DFT results

| Crystal | Symmetry | Method | Hyperbolic bandwidth [eV] | Chroma in the L*a*b* color space | L* | a* | CIELAB yellow-blue coordinate b* | Lowest principal plasma energy [eV] |
|---|---|---|---|---|---|---|---|---|
| Li2RhPb | F-43m | r²SCAN | 0.00 | 10 | 81 | 0.00 | 10 | 6.41 |
| tetragonal BaSi₂Zn₂ | I4/mmm | r²SCAN | 0.00 | 3 | 77 | 0.00 | -3 | 3.16 |